Computed values

compound & symmetry & functional & remark & result \\
\hline
monoclinic ordered Ge$_{0.5}$Si$_{1.5}$HBr & #6 & the study of doping limits (r2SCAN+rVV10, against HSE06's band edges) & - & n-type dopability limit below the conduction-band minimum (CBM) 0.49 eV \\
a-Hf₀.₇La₀.₂₃Y₀.₀₇O₀.₈₆₈N₀.₆₅₅ & - & r2SCAN+rVV10 & a learned potential made the glass & high-frequency dielectric constant 5.52; relative permittivity ε$_r$ (static) 26.5 \\